Calculated properties

aluminum arsenide (AlAs) | GFN1-xTB (tight binding) | unit-cell volume: 173.7 Å³ | number of atoms in the cell: 8